Q: What does LDA give for MgPtCu<sub>2</sub> (P4/mmm)?
A: The lowest zone-centre optic mode frequency (negative when imaginary) is 154.9 cm⁻¹.

Task: estimate the PET-OMat-S (machine-learned potential) result for Mg<sub>3</sub>Hg<sub>2</sub>S<sub>4</sub>Se (I-4m2).
Answer: lowest zone-centre optic mode frequency (negative when imaginary) 17.14 cm⁻¹

Q: What does PBEsol give for Ga3AlP2As2 (P3m1) (+1.6% uniaxial strain along [1-100])?
A: The lowest zone-centre optic mode frequency (negative when imaginary) is 49.09 cm⁻¹.

Task: estimate the N12 result for In2AlBAs4 (Amm2) (+2.25% biaxial strain in the (001) plane).
Answer: lowest zone-centre optic mode frequency (negative when imaginary) 48.99 cm⁻¹

Task: estimate the GFN1-xTB (tight binding) result for Ga<sub>3</sub>AlAs<sub>3</sub>Sb (R3m) (+1.2% shear strain between [0001] and [1-100]).
Answer: lowest zone-centre optic mode frequency (negative when imaginary) 13.69 cm⁻¹

Q: What does r2SCAN+D3(BJ) give for β-white P (at 1.5 GPa)?
A: The lowest zone-centre optic mode frequency (negative when imaginary) is 26.98 cm⁻¹.

Q: What does PBEsol give for Si<sub>6</sub>GeCSn<sub>4</sub> (C2) (+1.2% biaxial strain in the (001) plane)?
A: The lowest zone-centre optic mode frequency (negative when imaginary) is 61.79 cm⁻¹.

Task: estimate the PBEsol result for Rb<sub>2</sub>GeF<sub>2</sub>Cl<sub>4</sub> (I4/mmm) (on the lattice of Cs2GeF2Cl4).
Answer: lowest zone-centre optic mode frequency (negative when imaginary) -33.32 cm⁻¹, mean high-frequency relative permittivity 2.423, isotropically averaged refractive index n(λ → ∞) 1.557 and linear birefringence (e-ray index minus o-ray index) -0.090

Q: What does r²SCAN give for YNbSe<sub>4</sub> (C2/c) (-1% biaxial strain in the (010) plane)?
A: The lowest zone-centre optic mode frequency (negative when imaginary) is 55.17 cm⁻¹.

Q: What does PBEsol give for NaAlPH (P6<sub>3</sub>mc)?
A: The lowest zone-centre optic mode frequency (negative when imaginary) is 80.34 cm⁻¹, the mean high-frequency relative permittivity is 5.979, the isotropically averaged refractive index n(λ → ∞) is 2.445 and the linear birefringence (e-ray index minus o-ray index) is -0.393.

Q: What does PET-OMat-S (machine-learned potential) give for MoAlN<sub>2</sub> (I4<sub>1</sub>/amd)?
A: The lowest zone-centre optic mode frequency (negative when imaginary) is 69.44 cm⁻¹.

Q: What does SevenNet-l3i5 (machine-learned potential) give for Ag<sub>2</sub>MnPbTe<sub>4</sub> (I-42m) (on the lattice of Ag2HgPbTe4)?
A: The lowest zone-centre optic mode frequency (negative when imaginary) is 31.48 cm⁻¹.

Q: What does r²SCAN give for KPtO6I (P312)?
A: The lowest zone-centre optic mode frequency (negative when imaginary) is 107.4 cm⁻¹, the mean high-frequency relative permittivity is 3.790, the isotropically averaged refractive index n(λ → ∞) is 1.947 and the linear birefringence (e-ray index minus o-ray index) is -0.561.

Q: What does rVV10 give for Hf<sub>2</sub>TiSe<sub>3</sub>Te<sub>3</sub> (P3m1) (at 1.5 GPa)?
A: The lowest zone-centre optic mode frequency (negative when imaginary) is 22.43 cm⁻¹.

Task: estimate the MACE-MPA-0 (machine-learned potential) result for TiAgF<sub>6</sub> (P-1) (+1.5% biaxial strain in the (001) plane).
Answer: lowest zone-centre optic mode frequency (negative when imaginary) 37.85 cm⁻¹

Task: estimate the PBEsol result for Ga<sub>2</sub>O<sub>3</sub> (P6<sub>3</sub>/mmc).
Answer: lowest zone-centre optic mode frequency (negative when imaginary) 91.43 cm⁻¹, mean κ<sub>lat</sub> (T = 300 K) 6.332 W m⁻¹ K⁻¹, κ<sub>L</sub> (⊥ c, 300 K) 6.181 W m⁻¹ K⁻¹, c-axis phonon thermal conductivity κ<sub>ph</sub> at T = 300 K 6.636 W m⁻¹ K⁻¹ and average lattice thermal conductivity of the isotopically pure crystal at 300 K 6.361 W m⁻¹ K⁻¹
In experiments on Ga2O3 (β, C2/m), the thermal conductivity is 21 W/(m K).